[SCAN] BiSbSTeSe in Cm (remark: doubtful: it includes the strain energy of another functional's geometry): BiSbSTe2–BiSbSSe2 mixing energy (Cm endmembers as reference) = 8.025 meV per atom